Within r²SCAN, ThRu (Cmcm) is found to have a Th 6d partial density of states at the Fermi level per eV per Th atom of 0.45, a Th 5f partial density of states at the Fermi level per eV per Th atom of 0.14 and a Ru 4d partial density of states at the Fermi level per eV per Ru atom of 0.38. Within r²SCAN, WFe2B (Cmcm) is found to have a W 5d partial density of states at the Fermi level per eV per W atom of 0.51, a Fe 3d partial density of states at the Fermi level per eV per Fe atom of 0.49 and a B 2p partial density of states at the Fermi level per eV per B atom of 0.12. LaAu3In4 (P4/mmm) was studied in r²SCAN, where its La 5d partial density of states at the Fermi level per eV per La atom equals 0.78, its La 4f partial density of states at the Fermi level per eV per La atom equals 0.16, its Au 5d partial density of states at the Fermi level per eV per Au atom equals 0.076, its In 5s partial density of states at the Fermi level per eV per In atom equals 0.051 and its In 5p partial density of states at the Fermi level per eV per In atom equals 0.38. Au2Zn8Sn (C2/m) was studied in r²SCAN, where its Au 5d partial density of states at the Fermi level per eV per Au atom equals 0.066, its Zn 3d partial density of states at the Fermi level per eV per Zn atom equals 0.007, its Sn 5s partial density of states at the Fermi level per eV per Sn atom equals 0.033 and its Sn 5p partial density of states at the Fermi level per eV per Sn atom equals 0.56. Within r²SCAN, MoFe3 (Fm-3m) is found to have a Mo 4d partial density of states at the Fermi level per eV per Mo atom of 0.93 and a Fe 3d partial density of states at the Fermi level per eV per Fe atom of 0.37. Within r²SCAN, Y2RhAu3Ga4 (P-4m2) is found to have an Y 4d partial density of states at the Fermi level per eV per Y atom of 0.80, a Rh 4d partial density of states at the Fermi level per eV per Rh atom of 0.53, an Au 5d partial density of states at the Fermi level per eV per Au atom of 0.097, a Ga 4s partial density of states at the Fermi level per eV per Ga atom of 0.030 and a Ga 4p partial density of states at the Fermi level per eV per Ga atom of 0.35. TaRu7 (P-6m2) was studied in r²SCAN, where its Ta 5d partial density of states at the Fermi level per eV per Ta atom equals 0.52 and its Ru 4d partial density of states at the Fermi level per eV per Ru atom equals 0.98. Within r²SCAN, CoPt3 (Pm-3m) is found to have a Co 3d partial density of states at the Fermi level per eV per Co atom of 0.48 and a Pt 5d partial density of states at the Fermi level per eV per Pt atom of 0.80.